crystal  symmetry  method  isochoric specific heat at 298 K [J/(g K)]
Rb3Au3Sb2  R-3m  r2SCAN+rVV10  0.180
monoclinic AlVO₄  C2/m, no. 12  r²SCAN  0.715
orthorhombic BeSnN₂  Pna2₁, no. 33  r²SCAN  0.414
Ba3ZnTa2O9  P-3m1  r²SCAN  0.312